Simulation summary

Within DFT-r2SCAN, MgZrIr₂ [Fm3̄m] is found to have a cell volume (Z = 4) of 260.2 Å³ and a volume per atom of 16.26 Å³. zinc-blende CdSe [F-43m] was studied in PET-OMAD-S (machine-learned potential), where its volume of the unit cell (8 atoms) equals 225.2 Å³.